Computed values

PdO$_2$ in R$\bar{3}$m by HSE06+D3 => conventional cell volume (hexagonal axes, 9 atoms) 104.3 Å³
TlCu$_2$InCl$_6$ in R$\bar{3}$ by vdW-DF-cx => conventional cell volume (hexagonal axes) 818.6 Å³, number of atoms in the cell 30
CoAlGe in P4/nmm by PBEsol => conventional cell volume (Z = 2) 87.03 Å³
Na$_2$TeO$_3$ in Pma2 by rVV10 => conventional cell volume (Z = 2) 193.1 Å³
RhCu$_3$H in P6$_3$mc by r2SCAN => conventional cell volume (30 atoms) 307.2 Å³
Sc2ZnHfO6 in R3 by PBEsol => conventional cell volume (hexagonal axes, Z = 3) 346.3 Å³, volume per atom 11.54 Å³
La$_2$LiCuSi$_2$ in P$\bar{6}$m2 by HSE06 => conventional cell volume 133.3 Å³, number of atoms in the cell 6
LiVI$_3$ in P6$_3$22 by r2SCAN+U+rVV10 => conventional cell volume 302.6 Å³, number of atoms in the cell 10
C$_{18}$H$_{10}$O$_4$ in P$\bar{1}$ by rVV10 => conventional cell volume (Z = 1) 311.7 Å³, volume per atom 9.739 Å³
Nb$_3$Ga$_2$ in P4/mbm by HSE06 => conventional cell volume (Z = 2) 166.3 Å³
Sr3Ge2Sb4 in P21/c by r2SCANh => conventional cell volume 1196 Å³, number of atoms in the cell 36
2H-WS$_2$ in P6$_3$/mmc by r2SCAN+rVV10 => conventional cell volume (Z = 2) 108.7 Å³, volume per atom 18.12 Å³
B1 AgCl by PBE => conventional cell volume 176.1 Å³, number of formula units Z 4
4H-SnS$_2$ by LDA => conventional cell volume 131.1 Å³, number of atoms in the cell 6
CaMn4Al8 in I4/mmm by r2SCAN => conventional cell volume 415.0 Å³, number of formula units Z 2
K2BC3N3 in P-62m by r2SCAN => conventional cell volume 161.1 Å³, number of atoms in the cell 9